Q: What does r²SCAN give for Y$_4$Ag$_3$Zn intermetallic (Pmm2, #25)?
A: The plasma frequency is 2.66 eV, the rms Fermi velocity is 2.63 ×10⁵ m/s, the resistivity times mean free path is 20.7 ×10⁻¹⁶ Ω m², the lowest plasma frequency is 2.30 eV, the highest plasma frequency is 3.16 eV and the resistivity times mean free path along best axis is 16.5 ×10⁻¹⁶ Ω m².

Q: What does r²SCAN give for YbAlO3 (Pnma)?
A: The energy above hull is 23 meV/atom, the cohesive energy is 6.23 eV/atom, the density is 8.27 g/cm³ and the formation energy with spin-orbit coupling is -3.429 eV/atom.